r2SCAN+rVV10 with HSE06 band edges run on ZnBeTe2 (space group Pmn2_1), Zn vacancy (V_Zn), in the growth that favours it most (remark: further charges may be stable) finished: formation energy (E_F = E_g/2) = -0.21 eV
r2SCAN+rVV10, for the best-conducting or the mean polarisation run on Ba3Ge2N2 (space group P2_1/m) (remark: above a zero of ε1 at 1.06 eV that is too damped to count) finished: E_pl of the lowest plasmon mode (best-conducting or average polarization) = 10.55 eV
DFT-r2SCAN run on Ba4PtCu3 (space group Pmm2) finished: Ba 5d projected DOS at the Fermi level (states/eV per Ba atom) = 0.91, Pt 5d projected DOS at the Fermi level (states/eV per Pt atom) = 0.17, Cu 3d projected DOS at the Fermi level (states/eV per Cu atom) = 0.067
r2SCAN+U shifted to the HSE06 gap run on FeSnSbO6 (space group P-31c) finished: long-wavelength index of refraction = 2.07, electronic dielectric constant = 4.29, optical constant n at 589 nm = 2.15, optical birefringence (λ → ∞) = 0.055, optical birefringence at 589 nm = 0.045, Abbe number V_d = 18
DFT-r2SCAN run on KPd5As3 (space group Cmcm) finished: shear modulus G = 36 GPa, modulus of elasticity in tension = 95 GPa
DFT-r2SCAN run on Ba2Re6S11 (space group R-3c) finished: E_f = -1.06 eV atom⁻¹
DFT-r2SCAN run on MnCr2Se2S2 (space group F-43m) finished: sulfur electric field gradient (V_zz) = 1.25 ×10²¹ V/m², electric field gradient asymmetry η at the sulfur nucleus = 0.00, modulus of the sulfur nuclear quadrupole coupling e²Qq/h = 2.10 MHz, S NQR frequency ν_NQR (highest line) = 1.05 MHz
r2SCAN+U run on Fe-1212 (Sr2YCu2FeO7) (space group Ima2) finished: Bader volume averaged over Sr sites = 16.4 Å3, Bader volume averaged over Y sites = 11.9 Å3, Bader volume averaged over Cu sites = 9.6 Å3, Bader volume averaged over Fe sites = 10.4 Å3, Bader volume averaged over O sites = 13.5 Å3
DFT-r2SCAN run on NaH6PO6 (space group P2_12_12_1), at 2.5 GPa (remark: without LO-TO splitting) finished: ω_max(Γ) = 3714 cm-1
MACE-MPA-0+D3(BJ) (machine-learned potential) run on Hf2Zr2Se7Te (space group Pm), -1.5% uniaxial strain along [100] finished: strain energy = 1.749 meV/atom, stress along the uniaxial loading direction (positive for tension) = -1.507 GPa
DFT-PBEsol run on MnGe3SSe3 (space group Cm) (remark: not the ground state) finished: cell volume per atom = 20.3 Å^3/atom
r2SCAN+rVV10 with HSE06 band edges run on monoclinic NdS2(100)/NaCl-type KH(100) heterojunction (remark: 4f levels left out) finished: VBM of the film relative to the substrate = 0.61 eV, CBM of the film relative to the substrate = -2.88 eV